DFT results

[HSE06] Zn2Ti3O8 (P4332), (210) surface, ending in O (out of TiO) over O, Zn, TiO3, Ti (out of TiO) and 3 O, from the bulk band edges: surface ionization potential = 8.71 eV
[r2SCAN+D4] lutetium oxybromide (LuOBr), ultrathin sheet, bilayer, 180° twist, Br on top of O: ionization potential = 7.43 eV
[r2SCAN] L21 Fe₂TiSi (111), top layer Fe, then Si, from the bulk band edges: surface ionization potential = 3.98 eV
[r2SCAN] SnSeTe (Pnma), (010) surface, 6.0 Å film: surface ionization potential = 5.33 eV
[r2SCAN] BeCN₂ (310) (I4̄2d), top layer Be, then N, from the bulk band edges: surface ionization potential = 7.29 eV
[HSE06] magnesium hafnate (MgHfO₃) (R3̄), (101̄1) slab, slab thickness = 4.4 Å: surface ionization potential = 6.52 eV
[r2SCAN+rVV10] cesium cadmium gold sulfide (CsCdAuS₂) (Cmme), (241) slab, top layer S, then Cs, from the bulk band edges: surface ionization potential = 4.79 eV
[r2SCAN] tetragonal magnesium cobalt hydride (100), top layer 2 H, then Mg₂CoH, from the bulk band edges: surface ionization potential = 3.89 eV
[HSE06] potassium indium diphosphate (KInP₂O₇) (P2₁/c), (001) slab, top layer a half layer of O, then O, from the bulk band edges: surface ionization potential = 8.59 eV
[r2SCAN] calcium silver fluoride (Ca₃Ag₂F₈) (P2/m), (100) slab, slab thickness = 6.7 Å: surface ionization potential = 6.10 eV
[r2SCAN] MgTiN2 (I41/amd), (100) surface, ending in MgTiN2 over MgTiN2, from the bulk band edges: surface ionization potential = 4.09 eV
[r2SCAN+D3(BJ)] AgBiSF₂ (100) (Cmcm), slab thickness = 7.6 Å: surface ionization potential = 6.28 eV